First-principles data

Within DFT-r2SCAN, monoclinic AlCuAg (C2/m) is found to have a volume of the conventional unit cell of 174.7 Å³, a number of formula units Z of 4 and a volume per atom of 14.56 Å³. La2GeO4Se (Pbcm) was studied in DFT-r2SCAN, where its unit-cell volume equals 540.8 Å³ and its number of atoms in the cell equals 32.